Simulation summary

Compound  Symmetry  Functional  Remark  Energy of formation [eV/atom]
AlSiP3  Pnma  DFT-PBEsol  -  -0.34
ZrRhBi  F-43m  PBEsol+SOC  -  -0.69
TiNiGe  Pnma  MS2  doubtful: it includes the strain energy of another functional's geometry  -0.73
CsGaH4  F-43m  DFT-PBEsol  -  -0.22